crystal, space group, theory, result
monoclinic Pd2As2O7, #12, DFT-r2SCAN, closest As–O contact distance 1.67 angstrom; closest Pd–O contact distance 1.98 angstrom
tetragonal Ca-Mn-Sn compound CaMn4Sn6, #121, DFT-r2SCAN, closest Mn–Sn contact distance 2.62 angstrom; closest Ca–Sn contact distance 3.52 angstrom